Simulation summary

1. tetragonal MgRh$_{4}$Zn$_{2}$Ge (space group P4/mmm, tetragonal): DFT (r2SCAN) nearest neighbours (Rh–Ge) 2.57 Å, nearest neighbours (Rh–Zn) 2.57 Å, nearest neighbours (Mg–Rh) 2.65 Å